Simulation summary

compound  symmetry  theory  result
Mn3Gd2Sb4S12  P-1  r²SCAN  field gradient Vzz (Gd) -5.64 ×10²¹ V/m²; field gradient's asymmetry (Gd) 0.57; quadrupole coupling size (Gd) 173 MHz; highest NQR line (Gd) 91.1 MHz
Ag2As2O7  C2/m  r²SCAN  field gradient Vzz (Ag) -10.1 ×10²¹ V/m²; field gradient's asymmetry (Ag) 0.23; field gradient Vzz (As) 14.3 ×10²¹ V/m²; field gradient's asymmetry (As) 0.31; quadrupole coupling size (As) 108 MHz; highest NQR line (As) 54.7 MHz
Cr2Ba2FrF11  I4/mmm  r²SCAN+U  field gradient Vzz (Cr) 1.23 ×10²¹ V/m²; field gradient's asymmetry (Cr) 0.00; quadrupole coupling size (Cr) 4.46 MHz; highest NQR line (Cr) 2.23 MHz
AuPbF4  P-1  r²SCAN+rVV10  field gradient Vzz (Pb) -16.4 ×10²¹ V/m²; field gradient's asymmetry (Pb) 0.75
MnMgP4O12  C2/c  r²SCAN+U  field gradient Vzz (Mg) 0.65 ×10²¹ V/m²; field gradient's asymmetry (Mg) 0.09; quadrupole coupling size (Mg) 3.14 MHz; highest NQR line (Mg) 0.941 MHz; field gradient Vzz (Mn) 3.24 ×10²¹ V/m²; field gradient's asymmetry (Mn) 0.78
Sn2PaNiS5  Cmc21  r²SCAN+rVV10  field gradient Vzz (Ni) 13.8 ×10²¹ V/m²; field gradient's asymmetry (Ni) 0.60; quadrupole coupling size (Ni) 54.0 MHz; highest NQR line (Ni) 28.6 MHz
In3AgBa3  C2/m  r²SCAN  field gradient Vzz (Ag) 6.11 ×10²¹ V/m²; field gradient's asymmetry (Ag) 0.61
In3Zr12Hf  P4/mmm  r²SCAN  field gradient Vzz (Hf) -10.3 ×10²¹ V/m²; field gradient's asymmetry (Hf) 0.00; quadrupole coupling size (Hf) 842 MHz; highest NQR line (Hf) 181 MHz
Zn16NiSc2  R3m  r²SCAN  field gradient Vzz (Ni) -1.44 ×10²¹ V/m²; field gradient's asymmetry (Ni) 0.00; quadrupole coupling size (Ni) 5.63 MHz; highest NQR line (Ni) 2.82 MHz
HgTl2LiBr5  Cmc21  r²SCAN+rVV10  field gradient Vzz (Li) 0.067 ×10²¹ V/m²; field gradient's asymmetry (Li) 0.39; quadrupole coupling size (Li) 0.064 MHz; highest NQR line (Li) 0.033 MHz
InBiNa2Br6  R3  r²SCAN+rVV10  field gradient Vzz (Bi) -0.41 ×10²¹ V/m²; field gradient's asymmetry (Bi) 0.00; quadrupole coupling size (Bi) 4.19 MHz; highest NQR line (Bi) 0.699 MHz; field gradient Vzz (In) 1.41 ×10²¹ V/m²; field gradient's asymmetry (In) 0.00
(N2H5)2(C6O4Cl2)  P21/c  r²SCAN+rVV10  field gradient Vzz (Cl) 34.0 ×10²¹ V/m²; field gradient's asymmetry (Cl) 0.08; quadrupole coupling size (Cl) 67.1 MHz; highest NQR line (Cl) 33.6 MHz
ZnPt3Mg2  P-3m1  r²SCAN  field gradient Vzz (Mg) 0.03 ×10²¹ V/m²; field gradient Vzz (Zn) -0.35 ×10²¹ V/m²; field gradient's asymmetry (Zn) 0.00; quadrupole coupling size (Zn) 1.03 MHz; highest NQR line (Zn) 0.309 MHz
AuBa6N  P-31m  r²SCAN+rVV10  field gradient Vzz (Ba) -11.1 ×10²¹ V/m²; field gradient's asymmetry (Ba) 0.74; quadrupole coupling size (Ba) 63.4 MHz; highest NQR line (Ba) 34.5 MHz; field gradient Vzz (N) -0.18 ×10²¹ V/m²; field gradient's asymmetry (N) 0.00
InHf3CN  P-3m1  r²SCAN  field gradient Vzz (N) -0.66 ×10²¹ V/m²; field gradient's asymmetry (N) 0.00; quadrupole coupling size (N) 0.324 MHz; highest NQR line (N) 0.243 MHz
SnIn6Ba  P4/mmm  r²SCAN  field gradient Vzz (Sn) -6.30 ×10²¹ V/m²; field gradient's asymmetry (Sn) 0.00
Al2Ni5Fe  Pbam  r²SCAN  field gradient Vzz (Fe) -1.92 ×10²¹ V/m²; field gradient's asymmetry (Fe) 0.44; field gradient Vzz (Al) -0.27 ×10²¹ V/m²; field gradient's asymmetry (Al) 0.31; quadrupole coupling size (Al) 0.973 MHz; highest NQR line (Al) 0.286 MHz
Cu2RbI3  Cmcm  r²SCAN+rVV10  field gradient Vzz (Rb) 2.20 ×10²¹ V/m²; field gradient's asymmetry (Rb) 0.28; quadrupole coupling size (Rb) 7.11 MHz; highest NQR line (Rb) 3.60 MHz; field gradient Vzz (Cu) 1.87 ×10²¹ V/m²; field gradient's asymmetry (Cu) 0.84
double perovskite MgBa2TeO6  -  r²SCAN  field gradient Vzz (Ba) 0.00 ×10²¹ V/m²; field gradient Vzz (Mg) 0.00 ×10²¹ V/m²; field gradient Vzz (Te) 0.00 ×10²¹ V/m²; field gradient Vzz (O) 11.5 ×10²¹ V/m²; field gradient's asymmetry (O) 0.00; quadrupole coupling size (O) 7.13 MHz
Zn3BaF9  P6/mmm  r²SCAN  field gradient Vzz (Ba) 7.16 ×10²¹ V/m²; field gradient's asymmetry (Ba) 0.00; quadrupole coupling size (Ba) 40.9 MHz; highest NQR line (Ba) 20.4 MHz; field gradient Vzz (Zn) -2.04 ×10²¹ V/m²; field gradient's asymmetry (Zn) 0.09
CrK3BrF6  Pbam  r²SCAN+U  field gradient Vzz (Cr) 10.6 ×10²¹ V/m²; field gradient's asymmetry (Cr) 0.57; quadrupole coupling size (Cr) 38.3 MHz; highest NQR line (Cr) 20.1 MHz; field gradient Vzz (Br) 0.42 ×10²¹ V/m²; field gradient's asymmetry (Br) 0.97
TaLaON2  Fmmm  r²SCAN  field gradient Vzz (La) -12.0 ×10²¹ V/m²; field gradient's asymmetry (La) 0.71; quadrupole coupling size (La) 59.9 MHz; highest NQR line (La) 12.2 MHz; field gradient Vzz (Ta) 29.5 ×10²¹ V/m²; field gradient's asymmetry (Ta) 0.08
SrPd2Pt  R-3m  r²SCAN  field gradient Vzz (Pd) -7.14 ×10²¹ V/m²; quadrupole coupling size (Pd) 114 MHz; highest NQR line (Pd) 34.0 MHz
TbAl3(BO3)4  R32  r²SCAN  field gradient Vzz (Al) -0.33 ×10²¹ V/m²; field gradient's asymmetry (Al) 0.64; quadrupole coupling size (Al) 1.17 MHz; highest NQR line (Al) 0.328 MHz
BiTb2O2  I4/mmm  r²SCAN  field gradient Vzz (Bi) -81.9 ×10²¹ V/m²; field gradient's asymmetry (Bi) 0.00; quadrupole coupling size (Bi) 836 MHz; highest NQR line (Bi) 139 MHz; field gradient Vzz (O) 0.99 ×10²¹ V/m²; field gradient's asymmetry (O) 0.00
CsPr2Ag3Te5  Cmcm  r²SCAN+rVV10  field gradient Vzz (Cs) 3.56 ×10²¹ V/m²; field gradient's asymmetry (Cs) 0.85; quadrupole coupling size (Cs) 0.296 MHz; highest NQR line (Cs) 0.058 MHz
LaSrO2At  P21/m  r²SCAN+rVV10  field gradient Vzz (Sr) 8.33 ×10²¹ V/m²; field gradient's asymmetry (Sr) 0.43; quadrupole coupling size (Sr) 61.4 MHz; highest NQR line (Sr) 10.1 MHz; field gradient Vzz (La) 15.2 ×10²¹ V/m²; field gradient's asymmetry (La) 0.10
Hg3Ac2O6  C2/m  r²SCAN  field gradient Vzz (Ac) 11.6 ×10²¹ V/m²; field gradient's asymmetry (Ac) 0.55
Au2CaGe  Pnma  r²SCAN  field gradient Vzz (Ca) 1.16 ×10²¹ V/m²; field gradient's asymmetry (Ca) 0.26; quadrupole coupling size (Ca) 1.14 MHz; highest NQR line (Ca) 0.243 MHz; field gradient Vzz (Ge) 5.60 ×10²¹ V/m²; field gradient's asymmetry (Ge) 0.72
PaNiRbSe3  Cmcm  r²SCAN+rVV10  field gradient Vzz (Rb) -2.51 ×10²¹ V/m²; field gradient's asymmetry (Rb) 0.68; quadrupole coupling size (Rb) 8.12 MHz; highest NQR line (Rb) 4.36 MHz; field gradient Vzz (Ni) 2.69 ×10²¹ V/m²; field gradient's asymmetry (Ni) 0.15
Rh2V5Nb  P-4m2  r²SCAN  field gradient Vzz (Nb) 13.3 ×10²¹ V/m²; field gradient's asymmetry (Nb) 0.00; quadrupole coupling size (Nb) 103 MHz; highest NQR line (Nb) 17.1 MHz; field gradient Vzz (Rh) -0.32 ×10²¹ V/m²; field gradient's asymmetry (Rh) 0.58
C14H26Mo2N3NaO17  P1  r²SCAN+U+rVV10  field gradient Vzz (Na) 0.70 ×10²¹ V/m²; field gradient's asymmetry (Na) 0.76; quadrupole coupling size (Na) 1.75 MHz; highest NQR line (Na) 0.958 MHz